Computed values

Q: What does r2SCAN+rVV10 give for AlGaAg2Te4 (#82)?
A: The net magnetic moment is 0.00 μB per formula unit.

Q: What does r2SCAN give for Mn5Fe (Cmmm) (remark: doubtful: two programs disagree under PBEsol; other calculations of this phase find no net moment)?
A: The net magnetic moment is 21.97 μB per formula unit.